HSE06 gives AgCu₂NbSe₄ (space group #111) a magnetic moment per formula unit of 0.00 μB.
r2SCAN+rVV10 gives dinitrogen tetraoxide (space group #14) a total spin moment of 0.00 μB/formula unit.
r2SCAN gives Sr₄CdRe₂O₁₂ (space group #148) a net moment per formula unit of 0.00 μB.
r2SCAN predicts that K4FeTe3O12 (space group R3m) (remark: the magnetic order is undecided) has a total magnetic moment of 4.0 μB per formula unit.
r2SCAN predicts that CaCu₅V₂O₁₂ (space group #201) has a net moment per formula unit of 1.0 μB.
r2SCAN+rVV10 gives CoHf₃Ti₃TaO₁₆ (space group #1) a total spin moment of 0.00 μB/formula unit.
r2SCAN+rVV10 predicts that AgPa3O8 (space group P-3m1) has a total magnetic moment per formula unit of 0.00 μB.
HSE06+D3 gives As₂₃Te₂S₂₄Br₂₃ (space group #1) a total magnetic moment of 0.00 μB per formula unit.
r2SCAN+rVV10 gives Mn2VS3 (space group R-3m) a magnetic moment of 0.00 μB/formula unit.
PBEsol gives Mo₂IrCo (space group #156) (remark: another spin order may be lower) a magnetic moment of 0.60 μB/formula unit.
r2SCAN predicts that CuZn3 (space group R-3m) has a magnetic moment of 0.00 μB/formula unit.
r2SCAN+rVV10 gives KNa₂Cu₃P₂ (space group #166) a total magnetic moment of 0.00 μB per formula unit.
PBEsol gives PdPtNi₃ (space group #6) (remark: another spin order may be lower) a net moment per formula unit of 2.72 μB.
r2SCAN predicts that FeCo₂PtN (space group #123) has a total spin moment of 6.58 μB per formula unit.
r2SCAN gives calcium magnesium silicide (space group #62) a magnetic moment of 0.00 μB/formula unit.
r2SCAN+rVV10 predicts that NbW₄ (space group #12) has a magnetic moment of 0.00 μB per formula unit.
r2SCAN predicts that PtZn₄ (space group #229) has a magnetic moment of 0.00 μB/formula unit.
r2SCAN predicts that K2NaFe3Se4 (space group C2) has a magnetic moment of 0.00 μB/formula unit.
r2SCAN+rVV10 gives CsSn₂I₅ (space group #12) a total magnetic moment per formula unit of 0.00 μB.
r2SCAN gives Mo₆ReTc (space group #123) a magnetic moment of 0.00 μB/formula unit.
r2SCAN gives Ca₂PtZn₂As₃ (space group #194) a total spin moment of 0.00 μB/formula unit.
r2SCAN predicts that Li3Ba2TaN4 (space group C2/c) has a total magnetic moment per formula unit of 0.00 μB.
r2SCAN+U predicts that Li₂FeF₅ (space group #8) has a total spin moment per formula unit of 0.00 μB.
r2SCAN predicts that Ni₅PdIn₂ (space group #139) (remark: another spin order may be lower) has a magnetic moment of 1.80 μB per formula unit.
r2SCAN gives Fe2CoMn3Ni2 (space group R3m) (remark: another spin order may be lower) a total magnetization per formula unit of 19.96 Bohr magnetons.
r2SCAN+rVV10 predicts that Nd₃Cu₃Sb₄ (space group #220) (remark: 4f moments left out) has a magnetic moment of 0.00 μB/formula unit.
r2SCAN predicts that Ag₂AuBr₆ (space group #2) has a net magnetic moment of 0.00 μB/formula unit.
r2SCAN gives Nd₂Co₂In (space group #127) (remark: 4f moments left out) a total spin moment of 0.00 μB per formula unit.
r2SCAN gives NaLiBeF4 (space group Pnma) a magnetic moment per formula unit of 0.00 μB.
vdW-DF-cx predicts that NiFe (space group #221) has a total magnetization per formula unit of 3.38 Bohr magnetons.
r2SCAN+rVV10 predicts that PaSbTe (space group #129) has a net moment per formula unit of 0.00 μB.
r2SCAN predicts that diiridium trioxide (space group #14) has a net moment per formula unit of 0.00 μB.